Simulation summary

With r2SCAN+rVV10, we obtain for orthorhombic TcCo₃P₂ (Pmn2₁) a unit cell volume (Z = 2) of 134.5 Å³. Calculations on monoclinic HfNbSnS₆ (Cm) with rev-vdW-DF2 yield a cell volume (18 atoms) of 388.1 Å³. Calculations on tetragonal K₂NiO₂ (I4/mmm) with DFT (PBE) yield a volume of the unit cell of 206.7 Å³ and a number of formula units Z of 2. Calculations on pyrite-type MgSe₂ with DFT (r2SCAN) yield a cell volume V (Z = 4) of 270.0 Å³. With optB88-vdW, we obtain for cubic HfMo (Fd3̄m) a conventional cell volume (Z = 8) of 289.9 Å³. With r2SCANh, we obtain for trigonal Ba₃PbHf₂O₉ (P3̄m1) a unit cell volume of 222.3 Å³ and a number of atoms in the cell of 15. With r2SCANh, we obtain for triclinic Mg₂Ga₂(CN₂)₅ (P1̄) a conventional cell volume of 251.9 Å³ and a number of formula units Z of 1. With DFT (PBEsol), we obtain for rhombohedral IrCo (R3̄m) (remark: not the ground state) a volume of the unit cell (hexagonal axes) of 74.87 Å³, a number of atoms in the cell of 6 and a volume per atom of 12.48 Å³. With DFT (PBE), we obtain for cubic Ti₆Co₈Ni₈Ge₇ (Fm3̄m) a unit-cell volume (116 atoms) of 1464 Å³ and a volume per atom of 12.62 Å³. With PET-MAD-S 1.6 (machine-learned potential), we obtain for BaZnSe2 (P3m1) a unit cell volume of 135.3 Å³ and a number of formula units Z of 1. Calculations on trigonal CoRhAl (P3m1) with DFT (PBEsol) yield a volume of the unit cell (3 atoms) of 37.88 Å³ and a volume per atom of 12.63 Å³. With MACE-MPA-0 (machine-learned potential), we obtain for tetragonal Sr₂ZrTiO₆ (I4/m) a unit cell volume of 266.3 Å³ and a number of atoms in the cell of 20. With DFT (PBE), we obtain for hexagonal Mg₂Ga (P6̄2m) a volume of the conventional unit cell (9 atoms) of 182.5 Å³. With r2SCAN+D4, we obtain for Al2O3 (Cmc21) a conventional cell volume (20 atoms) of 260.2 Å³ and a volume per atom of 13.01 Å³. With DFT (r2SCAN), we obtain for tetragonal Ni₉Pd₂Pt (P4/mmm) a unit cell volume (Z = 1) of 141.5 Å³. Calculations on InAsAlN3 (P21) with DFT (PBEsol) yield a cell volume V of 155.7 Å³ and a number of atoms in the cell of 12. Calculations on tetragonal TaNi₅Zn₂ (I4/mmm) with DFT (r2SCAN) yield a conventional cell volume (Z = 2) of 188.6 Å³ and a volume per atom of 11.79 Å³. Calculations on Cs2La2SSe3 (P3m1) with OFR2 yield a cell volume of 271.8 Å³ and a number of formula units Z of 1. With DFT (r2SCAN), we obtain for tetragonal TaAg₅Zn₄ (P4/mmm) a volume of the conventional unit cell of 158.9 Å³ and a number of atoms in the cell of 10. With r2SCAN+rVV10, we obtain for LiTlIBr (P63mc) a unit cell volume of 277.0 Å³, a number of atoms in the cell of 8 and a volume per atom of 34.62 Å³. Calculations on EuCoGe (Pnma) with PBE+U yield a cell volume (Z = 4) of 228.0 Å³. With DFT (PBEsol), we obtain for orthorhombic TaTi₂NbO₈ (Pmmm) (remark: doubtful) a unit cell volume of 132.5 Å³ and a number of atoms in the cell of 12. Calculations on BaPCl (Cc) with DFT (PBEsol) yield a unit cell volume of 353.7 Å³, a number of formula units Z of 4 and a volume per atom of 29.48 Å³. With PET-MAD-S 1.6 (machine-learned potential), we obtain for Ag3CuI4 (P-43m) a unit cell volume of 265.2 Å³, a number of atoms in the cell of 8 and a volume per atom of 33.15 Å³. With DFT (PBEsol), we obtain for tetragonal NbRh (P4/mmm) a volume of the conventional unit cell of 30.66 Å³, a number of formula units Z of 1 and a volume per atom of 15.33 Å³. Calculations on monoclinic Ag₂NiO₂ (C2/m) with r2SCAN+rVV10 yield a cell volume (Z = 2) of 117.6 Å³. Calculations on Ir4Ag2Rh (Cmcm) with DFT (PBEsol) yield a unit cell volume of 411.9 Å³ and a number of formula units Z of 4. With PET-MAD-S 1.6 (machine-learned potential), we obtain for InGaAlP3 (Cmc21) a volume of the conventional unit cell (24 atoms) of 529.7 Å³ and a volume per atom of 22.07 Å³. Calculations on Y4Au2InGa (R-3m) with PET-OMat-S (machine-learned potential) yield a volume of the conventional unit cell (hexagonal axes, 24 atoms) of 584.6 Å³. Calculations on trigonal diarsenic tritelluride (P3₁) with r2SCAN+rVV10 yield a unit-cell volume of 459.3 Å³ and a number of formula units Z of 3. Calculations on defect chalcopyrite cadmium aluminum sulfide with DFT (r2SCAN) yield a unit-cell volume of 318.5 Å³ and a number of formula units Z of 2. With DFT (r2SCAN), we obtain for monoclinic ZnSnBiSb (Cc) a volume of the conventional unit cell (16 atoms) of 529.3 Å³.